Crystal  Method  r²SCAN valence-band split-off gap Δso [eV]  Spin splitting at the top of the valence band with the r2SCAN meta-GGA [meV]  αR (VBM, r2SCAN) [eV Å]  Proportion of spin along one axis at the top of the valence band (r2SCAN meta-GGA) [%]  Overall weight of one spin axis in the VB-edge spin texture with the r2SCAN meta-GGA [%]
kesterite Cu2ZnSiTe4  r2SCAN with spin-orbit coupling  0.542  1  0.11  50  50